{"formula": "S1 Se2 Zn3", "sg": "No. 36", "xc": "DFT (PBEsol)", "cell volume V (Z = 4) [Å³]": 510.1, "volume per atom [Å³]": 21.25}
{"formula": "Al2 Ga5 In1 N8", "sg": "No. 119", "xc": "GFN1-xTB (tight binding)", "cell volume V (32 atoms) [Å³]": 423.3}
{"formula": "Al1 In1 O3", "sg": "No. 12", "xc": "MACE-MPA-0 (machine-learned potential)", "cell volume V (20 atoms) [Å³]": 243.7}
{"formula": "RaPtSi", "sg": "P213", "xc": "r2SCAN meta-GGA", "cell volume V [Å³]": 310.8, "number of atoms in the cell": 12}